Computed values

Calculations on holmium replacing sodium in TmNa₂RbF₆ [R3] (Wyckoff 3a (0, 0, 0.22), at the chemical potential limit that most favors the defect) with r2SCAN with HSE06 band edges yield a formation energy ΔEf with the Fermi level at the center of the bandgap of -3.49 eV.
Calculations on C₃H₅Cl₃MnN₂ [C2/c] with r2SCAN+rVV10 yield an electron density-of-states effective mass of 6.7 mₑ, an effective density of states at the conduction band edge at 300 K of 4.4e+20 per cm³, an energy offset of the next same-spin conduction band of 0.00 eV, a hole effective mass of 9.5 mₑ, a density-of-states mass md* for holes of 7.3 mₑ and an effective density of states in the valence band at 300 K of 5e+20 per cm³.
Calculations on PdPt₂Si [Fmmm] with r2SCAN+SOC yield a density of states N(E) averaged over approximately EF ± 0.4 eV of 0.328 states/eV per atom.
With r2SCAN+rVV10, we obtain for Pa₂ScRb₃Te₆ [C2/m] a first-neighbor distance r(Sc–Te) of 3.00 Å, a first-neighbor distance r(Pa–Te) of 3.12 Å and a first-neighbor distance r(Rb–Te) of 3.57 Å.
Calculations on Mg2Hf2GeO8 [C2] with DFT (PBEsol) yield a min. optical phonon freq. at Γ (imag. as negative) of 91.29 cm-1, a mean clamped-ion dielectric constant of 3.882 and an isotropically averaged refractive index n(λ → ∞) of 1.970.
Calculations on Zr5Ni [Cm] with DFT (r2SCAN) yield a Zr 4d partial density of states at the Fermi level per eV per Zr atom of 1.13 and a Ni 3d partial density of states at the Fermi level per eV per Ni atom of 0.45.
With DFT (r2SCAN), we obtain for LaSb₃O₉ [Cmcm] (at a temperature of 300 K) a phonon thermal conductivity along the a axis of 8.9 W m-1 K-1, a lattice thermal conductivity along [010] of 7.2 W m-1 K-1 and a κL,c of 5.2 W m-1 K-1.
With hybrid DFT (HSE06), we obtain for Pd3Sb [Pm-3m] a calculated band gap of 0.00 eV.
With DFT (r2SCAN), we obtain for the (11-20) face of Ti₂TaSiC₄ [P3m1] (8.2 Å thick) an E_surf of 1.98 J/m^2.
Calculations on Al₄Ni₂LaCa [Amm2] with DFT (r2SCAN) yield a first-neighbor distance r(Ni–Al) of 2.45 Å, a first-neighbor distance r(Ca–Ni) of 2.90 Å and a first-neighbor distance r(La–Ni) of 2.93 Å.
With hybrid DFT (HSE06), we obtain for HgBaSiS₄ [Ama2] a calculated band gap of 3.19 eV.
With PET-MAD-S 1.6+D3(BJ) (machine-learned potential), we obtain for Zr2TiS3Se3 [R3] a min. optical phonon freq. at Γ (imag. as negative) of 63.15 cm-1.
Calculations on CuPdIrTi [F-43m] with DFT (r2SCAN) yield a ratio of absorption cross-section to particle volume for a small sphere suspended in water at wavelengths of 400 to 700 nm of 10 μm²/μm³ and a ratio of absorption cross-section to particle volume for a small sphere suspended in water at wavelengths of 700 to 1350 nm of 4.3 μm²/μm³.
Calculations on Pd₂AgTe₆ [C2/m] with r2SCAN+rVV10 yield an EFG tensor eigenvalue Vzz for Ag of -4.04 ×10²¹ V/m², an electric field gradient asymmetry η at the silver nucleus of 0.23, an EFG tensor eigenvalue Vzz for Pd of 1.33 ×10²¹ V/m², an electric field gradient asymmetry η at the palladium nucleus of 0.88, a modulus of the palladium nuclear quadrupole coupling e²Qq/h of 21.2 MHz and a max. NQR freq. (Pd) of 5.71 MHz.
Calculations on Cu₃YGe₂ [Cmcm] with DFT (r2SCAN) yield a crystal density of 7.43 g cm⁻³, an energy relative to competing phases of 16 meV/atom, an energy of cohesion of 4.37 eV per atom and a density of states at the Fermi level of 0.25 per eV per atom.
With DFT (r2SCAN), we obtain for SnPd₅Mg₆ [Immm] (remark: metallic, and in good metals electrons carry most of the heat) a ratio of bulk to shear moduli (K/G) of 3.17, a longitudinal wave velocity of 4.46 km s⁻¹, a sound velocity vT (shear mode) of 2.10 km s⁻¹, a Debye velocity of 2.37 km s⁻¹, a characteristic Debye temperature Θ of 276 K and a minimum lattice thermal conductivity of 0.74 W m-1 K-1.